Formula & Space group & Functional & ΔE$_f$ [eV/atom] \\
\hline
rock-salt lutetium bismuthide & Fm-3m & r2SCAN+rVV10 & -0.93 \\
V$_3$NbN$_4$ & P4/mmm & PET-OMat-S (machine-learned potential) & -0.97 \\
LiLuS$_2$ & R-3m & r²SCAN & -2.09 \\
Ni2Be2B3 & C2/c & GGA-PBE & -0.09 \\
Ru2Ge & Pnma & r2SCAN+rVV10 & -0.10 \\
Li$_3$TaO$_4$ (lithium orthotantalate) & P2/c & r²SCAN & -2.71 \\
TlCrF$_4$ & P4/mmm & r²SCAN & -2.74 \\
ScAlCO & R-3m & r2SCAN+rVV10 & -1.95 \\